According to DFT-r2SCAN, RhTiAs (space group No. 62) has a mean phonon frequency (Ti) of 205 cm-1, a mean phonon frequency (Rh) of 160 cm-1 and a mean phonon frequency (As) of 209 cm-1.
According to r2SCAN+U, CoCaP2O7 (space group No. 2) has a mean phonon frequency (Ca) of 198 cm-1, a mean phonon frequency (Co) of 186 cm-1, a mean phonon frequency (P) of 646 cm-1 and a mean phonon frequency (O) of 521 cm-1.
At the DFT-r2SCAN level, CuBF5 (space group No. 15) shows a mean phonon frequency (Cu) of 203 cm-1, a mean phonon frequency (B) of 895 cm-1 and a mean phonon frequency (F) of 349 cm-1.
At the r2SCAN+rVV10 level, Bi8Te3 (space group No. 166) shows a mean phonon frequency (Bi) of 72 cm-1 and a mean phonon frequency (Te) of 88 cm-1.
According to r2SCAN+U, U2(C2O4)F6·2H2O (space group No. 15) has a mean phonon frequency (U) of 130 cm-1, a mean phonon frequency (H) of 1684 cm-1, a mean phonon frequency (C) of 968 cm-1, a mean phonon frequency (O) of 482 cm-1 and a mean phonon frequency (F) of 267 cm-1.
According to r2SCAN+U, MnCrV4O12 (space group P1) has a mean phonon frequency (Mn) of 190 cm-1, a mean phonon frequency (Cr) of 280 cm-1, a mean phonon frequency (V) of 383 cm-1 and a mean phonon frequency (O) of 419 cm-1.
At the DFT-r2SCAN level, bismutocolumbite (bismuth orthoniobate) shows a mean phonon frequency (Bi) of 106 cm-1, a mean phonon frequency (Nb) of 252 cm-1 and a mean phonon frequency (O) of 407 cm-1.
According to r2SCAN+rVV10, In2ZnSe3S (space group No. 1) has a mean phonon frequency (Zn) of 143 cm-1, a mean phonon frequency (In) of 126 cm-1, a mean phonon frequency (Se) of 149 cm-1 and a mean phonon frequency (S) of 247 cm-1.
At the DFT-r2SCAN level, Zr3La4O12 (space group No. 2) shows a mean phonon frequency (La) of 144 cm-1, a mean phonon frequency (Zr) of 220 cm-1 and a mean phonon frequency (O) of 385 cm-1.
At the DFT-r2SCAN level, ZnMnGa4S8 (space group P-4) shows a mean phonon frequency (Zn) of 143 cm-1, a mean phonon frequency (Mn) of 168 cm-1, a mean phonon frequency (Ga) of 183 cm-1 and a mean phonon frequency (S) of 265 cm-1.
According to DFT-r2SCAN, GeV4Se4S4 (space group No. 216) has a mean phonon frequency of 214 cm-1, a Debye temperature of the mean phonon frequency of 411 K, a widest phonon gap of 40 cm-1, a zero point energy of 39.8 meV/atom and an isochoric specific heat at 298 K of 0.406 J/(g K).
At the DFT-r2SCAN level, ZnBeGe2As4 (space group No. 82) shows a mean phonon frequency (Be) of 460 cm-1, a mean phonon frequency (Zn) of 161 cm-1, a mean phonon frequency (Ge) of 195 cm-1 and a mean phonon frequency (As) of 183 cm-1.
At the DFT-r2SCAN level, Al2V5C3 (space group No. 166) shows a mean phonon frequency (V) of 293 cm-1, a mean phonon frequency (Al) of 272 cm-1 and a mean phonon frequency (C) of 645 cm-1.
According to DFT-r2SCAN, Mg(OH)F (space group Pnma) has a mean phonon frequency (Mg) of 338 cm-1, a mean phonon frequency (O) of 449 cm-1, a mean phonon frequency (H) of 1674 cm-1 and a mean phonon frequency (F) of 289 cm-1.
At the r2SCAN+U level, nickelous carbonate (space group No. 167) shows a mean phonon frequency (Ni) of 220 cm-1, a mean phonon frequency (C) of 1026 cm-1 and a mean phonon frequency (O) of 563 cm-1.
At the DFT-r2SCAN level, AlIn3Cu4Se8 (space group No. 1) shows a mean phonon frequency (Cu) of 113 cm-1, a mean phonon frequency (In) of 122 cm-1, a mean phonon frequency (Al) of 300 cm-1 and a mean phonon frequency (Se) of 156 cm-1.
At the DFT-r2SCAN level, YMnS3 (space group Pnma) shows a mean phonon frequency (Y) of 131 cm-1, a mean phonon frequency (Mn) of 183 cm-1 and a mean phonon frequency (S) of 229 cm-1.
At the DFT-r2SCAN level, h-Al2Ti shows a mean phonon frequency (Ti) of 233 cm-1 and a mean phonon frequency (Al) of 279 cm-1.
According to r2SCAN+rVV10, InMn2AgSe4 (space group No. 121) has a mean phonon frequency (Ag) of 75 cm-1, a mean phonon frequency (Mn) of 161 cm-1, a mean phonon frequency (In) of 124 cm-1 and a mean phonon frequency (Se) of 146 cm-1.
According to r2SCAN+U, MoO2Te (space group No. 2) has a mean phonon frequency (Mo) of 204 cm-1, a mean phonon frequency (O) of 403 cm-1 and a mean phonon frequency (Te) of 99 cm-1.
At the r2SCAN+rVV10 level, ErSCl (space group Pmmn) shows a mean phonon frequency (Er) of 107 cm-1, a mean phonon frequency (S) of 249 cm-1 and a mean phonon frequency (Cl) of 169 cm-1.
According to DFT-r2SCAN, K3SmGa3B12S12I (space group P6322) has a mean phonon frequency (K) of 73 cm-1, a mean phonon frequency (Sm) of 93 cm-1, a mean phonon frequency (Ga) of 184 cm-1, a mean phonon frequency (B) of 728 cm-1, a mean phonon frequency (S) of 274 cm-1 and a mean phonon frequency (I) of 46 cm-1.
At the DFT-r2SCAN level, ZnCaSrP2 (space group No. 36) shows a mean phonon frequency (Sr) of 119 cm-1, a mean phonon frequency (Ca) of 165 cm-1, a mean phonon frequency (Zn) of 141 cm-1 and a mean phonon frequency (P) of 234 cm-1.
At the r2SCAN+rVV10 level, In2Se5 (space group No. 87) shows a mean phonon frequency (In) of 118 cm-1 and a mean phonon frequency (Se) of 134 cm-1.
At the DFT-r2SCAN level, Zn2BaSi2 (space group No. 139) shows a mean phonon frequency (Ba) of 100 cm-1, a mean phonon frequency (Zn) of 122 cm-1 and a mean phonon frequency (Si) of 250 cm-1.
According to DFT-r2SCAN, Nd3Si2S8I (space group No. 15) has a mean phonon frequency (Nd) of 99 cm-1, a mean phonon frequency (Si) of 404 cm-1, a mean phonon frequency (S) of 250 cm-1 and a mean phonon frequency (I) of 72 cm-1.
At the DFT-r2SCAN level, lanthanum monosilicate (space group No. 15) shows a mean phonon frequency (La) of 136 cm-1, a mean phonon frequency (Si) of 577 cm-1 and a mean phonon frequency (O) of 420 cm-1.
At the DFT-r2SCAN level, Ir3Mg3Si8 (space group No. 216) shows a mean phonon frequency (Mg) of 196 cm-1, a mean phonon frequency (Ir) of 144 cm-1 and a mean phonon frequency (Si) of 303 cm-1.
According to r2SCAN+U, SnMnSb2O8 (space group No. 65) has a mean phonon frequency of 377 cm-1, a Debye temperature of the mean phonon frequency of 724 K, a widest phonon gap of 9 cm-1, a zero point energy of 70.2 meV/atom and an isochoric specific heat at 298 K of 0.410 J/(g K).
According to DFT-r2SCAN, RuMg7Y3 (space group No. 194) has a mean phonon frequency (Y) of 121 cm-1, a mean phonon frequency (Mg) of 179 cm-1 and a mean phonon frequency (Ru) of 139 cm-1.
At the r2SCAN+U level, Cr2GaScO6 (space group No. 146) shows a mean phonon frequency (Sc) of 291 cm-1, a mean phonon frequency (Ga) of 226 cm-1, a mean phonon frequency (Cr) of 319 cm-1 and a mean phonon frequency (O) of 473 cm-1.
According to DFT-r2SCAN, RbBa2(N3)5 (space group P2/c) has a mean phonon frequency (Rb) of 73 cm-1, a mean phonon frequency (Ba) of 89 cm-1 and a mean phonon frequency (N) of 625 cm-1.